Computed values

We ran r2SCAN on BaCuAl2 (Cmcm, orthorhombic) and found that its a-axis resistivity at room temperature is 23 micro-ohm cm, its ρb(300 K) is 52 micro-ohm cm and its electrical resistivity along the c axis at room temperature is 21 micro-ohm cm. We ran PBEsol on FeCoB (Fmmm) and found that its a-axis resistivity at room temperature is 12 micro-ohm cm, its ρb(300 K) is 17 micro-ohm cm and its electrical resistivity along the c axis at room temperature is 22 micro-ohm cm. When Mg2RhAu (P4/mmm, tetragonal) is calculated with r2SCAN, the a-axis resistivity at room temperature is 6.5 micro-ohm cm and the electrical resistivity along the c axis at room temperature is 5.2 micro-ohm cm. When Mg3RhAu2In3 (P-62m, hexagonal) is calculated with r2SCAN, the a-axis resistivity at room temperature is 12 micro-ohm cm and the electrical resistivity along the c axis at room temperature is 25 micro-ohm cm.